Computed values

r2SCAN run on RaYF5 (space group No. 15) finished: distance to the convex hull = 7 meV atom⁻¹, cohesive energy = 5.76 eV/atom, D_calc = 6.19 g/cc, formation enthalpy with spin-orbit coupling = -4.337 eV/atom
r²SCAN+rVV10 run on Tm(OH)2Cl (space group No. 62) (remark: 4f levels left out) finished: distance to the convex hull = 0.0 meV atom⁻¹, D_calc = 5.89 g/cc
r²SCAN+U run on CaNi2TeO6 (space group No. 146) finished: distance to the convex hull = 18 meV atom⁻¹, D_calc = 5.52 g/cc, formation enthalpy with spin-orbit coupling = -1.728 eV/atom
r²SCAN+U run on FeCr2TiO6 (space group No. 1) finished: distance to the convex hull = 48 meV atom⁻¹, D_calc = 4.98 g/cc
r²SCAN+rVV10 run on BaGa2GeSe6 (space group No. 15) finished: distance to the convex hull = 98 meV atom⁻¹, cohesive energy = 3.75 eV/atom, D_calc = 4.63 g/cc; vs expt.: BaGa2GeSe6 (trigonal, R3): density = 5.201 g/cm³ (calculated from lattice parameters, X-ray)
r²SCAN+rVV10 run on C17H12ClNO5 (space group No. 2) finished: distance to the convex hull = 265 meV atom⁻¹, cohesive energy = 5.25 eV/atom, D_calc = 1.59 g/cc
r²SCAN+rVV10 run on Rb2AuSbS4 (space group No. 57) finished: distance to the convex hull = 10 meV atom⁻¹, cohesive energy = 3.35 eV/atom, D_calc = 4.27 g/cc, formation enthalpy with spin-orbit coupling = -0.768 eV/atom
r2SCAN run on Li5GaO4 (space group Pbca) finished: distance to the convex hull = 0.0 meV atom⁻¹, cohesive energy = 4.31 eV/atom, D_calc = 2.97 g/cc